When YZrB4 (space group P6/mmm) is calculated with r²SCAN with the coupling to phonons, the linear specific heat coefficient γ_el (r2SCAN, incl. any SOC correction) is 4.09 mJ/(mol K²).
We ran Eliashberg theory (on r²SCAN's linear response, with PBEsol's spin-orbit correction) on ThRh2Cu (space group P4/mmm, No. 123) and found that its linear specific heat coefficient γ_el (r2SCAN, incl. any SOC correction) is 4.19 mJ/(mol K²), its superconducting transition temperature from anisotropic Eliashberg theory in r2SCAN, including any correction for spin-orbit coupling is 0.0 K, its electron-phonon mass enhancement parameter λ at the r2SCAN level, after any spin-orbit coupling correction is 0.23, its isotropic Eliashberg T_c (r2SCAN, SOC-corrected where applicable) is 0.0 K, its product λ⟨ω²⟩ of EPC constant and mean square phonon frequency is 45.6 meV² and its α²F-weighted log-average phonon energy from r2SCAN, including any correction for SOC is 12.6 meV.
We ran r²SCAN with the coupling to phonons on RbNa3Ag8 (space group P3m1, No. 156) (spin-orbit: if heavy) and found that its linear specific heat coefficient γ_el (r2SCAN, incl. any SOC correction) is 9.50 mJ/(mol K²).
When AlTi3Nb2N3 (space group P4/mmm, No. 123) (spin-orbit: if heavy) is calculated with r²SCAN with the coupling to phonons, the linear specific heat coefficient γ_el (r2SCAN, incl. any SOC correction) is 15.56 mJ/(mol K²).
When YZrN2 (space group R-3m) (spin-orbit: if heavy) is calculated with r²SCAN with the coupling to phonons, the linear specific heat coefficient γ_el (r2SCAN, incl. any SOC correction) is 3.20 mJ/(mol K²).
When Ti2AlO (space group P63/mmc, No. 194) (spin-orbit: if heavy) is calculated with r²SCAN with the coupling to phonons, the linear specific heat coefficient γ_el (r2SCAN, incl. any SOC correction) is 8.01 mJ/(mol K²).
When CaGe (space group Pnma, No. 62) (spin-orbit: if heavy) is calculated with r²SCAN with the coupling to phonons, the linear specific heat coefficient γ_el (r2SCAN, incl. any SOC correction) is 2.07 mJ/(mol K²).
We ran r²SCAN with the coupling to phonons on Y3ZrO (space group Pm-3m, No. 221) and found that its linear specific heat coefficient γ_el (r2SCAN, incl. any SOC correction) is 17.12 mJ/(mol K²).
We ran r²SCAN with the coupling to phonons on Sr2ZnAl3 (space group Cm, No. 8) and found that its linear specific heat coefficient γ_el (r2SCAN, incl. any SOC correction) is 6.45 mJ/(mol K²).
We ran Eliashberg theory (on r²SCAN's linear response, with PBEsol's spin-orbit correction) on Zr3C2Bi (space group P63/mmc) and found that its linear specific heat coefficient γ_el (r2SCAN, incl. any SOC correction) is 6.23 mJ/(mol K²), its superconducting transition temperature from anisotropic Eliashberg theory in r2SCAN, including any correction for spin-orbit coupling is 0.7 K, its EPC constant λ is 0.42, its isotropic Eliashberg T_c (r2SCAN, SOC-corrected where applicable) is 0.4 K, its intrinsic London penetration depth from r²SCAN, with any correction for spin-orbit coupling is 49 nm and its r2SCAN superconducting coherence length in the clean limit, including any spin-orbit correction is 1628 nm.
When CoAl4Si (space group I4/mcm) (spin-orbit: if heavy) is calculated with r²SCAN with the coupling to phonons, the linear specific heat coefficient γ_el (r2SCAN, incl. any SOC correction) is 8.34 mJ/(mol K²).
When Ti3NbN4 (space group R3m, No. 160) is calculated with r²SCAN with the coupling to phonons, the linear specific heat coefficient γ_el (r2SCAN, incl. any SOC correction) is 11.07 mJ/(mol K²).